Calculated properties

At the r²SCAN level, Hf3Ni2PdAl3 (P-62m) shows an energy above hull of 18 meV/atom, a cohesive energy of 5.50 eV/atom, a states at Fermi level of 0.36 per eV per atom, an unenhanced Sommerfeld coefficient of 7.56 mJ/(mol K²), a density of 9.63 g/cm³ and a formation energy with spin-orbit coupling of -0.689 eV/atom.

At the r²SCAN level, ordered MgSn₀.₅Ge₀.₅P₂ (I4̄, tetragonal) shows a mean linear thermal expansion coefficient at 300 K of 4.189 10⁻⁶/K, a mean Grüneisen parameter at 300 K of 0.547, a heat capacity at constant pressure at 300 K of 87.68 J/(mol K) and an entropy at 298.15 K of 105.84 J/(mol K).

At the PBEsol+DMFT level, Zr₄MoCN₄ (Imm2, orthorhombic) shows an electronic heat capacity coefficient γ of 9.24 mJ/(mol K²).

According to PBEsol+DMFT, SrVO₂H (P4/mmm, tetragonal) has an electronic heat capacity coefficient γ of 30.665 mJ/(mol K²).

At the r²SCAN level, ScTe (P63/mmc) shows a heat capacity at constant pressure at 300 K of 49.8 J/(mol K), a specific heat at 300 K of 0.289 J/(g K) and an electrons part of heat capacity of 0.8 J/(mol K).

At the r²SCAN level, Fe₃Sn₂ in which bismuth replaces 2 of 8 tin atoms (remark: it fails the test of stability) shows a volume change on forming from the elements of -11.6 %, a heat of formation of 0.0920 eV/atom and an energy above competing phases of 0.092 eV/atom.

According to r2SCAN+U, RbW₃Cl₉ (P3̄, trigonal) has a vibrational entropy (50 K) of 79 J/(mol K), a vibrational entropy (100 K) of 186 J/(mol K), a vibrational entropy (200 K) of 354 J/(mol K), a vibrational entropy (298 K) of 469 J/(mol K), a vibrational entropy (600 K) of 686 J/(mol K) and a vibrational entropy (1000 K) of 850 J/(mol K).

At the harmonic phonons (r2SCAN+U+rVV10, with PBEsol+U's Born charges) level, Cu(BF4)F (P21/c) shows a ratio of the lowest phonon gap's upper edge to its lower (1 if there is no gap) by r2SCAN+U of 1.19, a zero-point energy by r2SCAN+U of 76.8 meV per atom, a vibrational entropy at 298 K by r2SCAN+U of 148.4 J/(mol K) and a harmonic heat capacity at 298 K by r2SCAN+U of 125.3 J/(mol K).

At the r²SCAN level, Cu₄AgBi (F4̄3m, cubic) shows an energy above hull of 131 meV/atom, a cohesive energy of 3.32 eV/atom, a states at Fermi level of 0.16 per eV per atom, an unenhanced Sommerfeld coefficient of 2.34 mJ/(mol K²), a density of 10.51 g/cm³ and a formation energy with spin-orbit coupling of 0.159 eV/atom.

According to r²SCAN, Fe₇Ga₁₂ (P1̄, triclinic) has an energy above hull of 50 meV/atom, a cohesive energy of 3.57 eV/atom, a states at Fermi level of 0.41 per eV per atom, an unenhanced Sommerfeld coefficient of 18.2 mJ/(mol K²) and a density of 7.64 g/cm³.

According to a learned potential, harmonic, at constant volume, on a structure that the potential relaxed and DFT didn't, CdSnAsP (I2₁2₁2₁, orthorhombic) (element: Sn) has a harmonic heat capacity at 298 K by a learned potential of 92.4 J/(mol K).

According to PBEsol+DMFT, NbPt (Pm3̄m, cubic) has an electronic heat capacity coefficient γ of 8.768 mJ/(mol K²).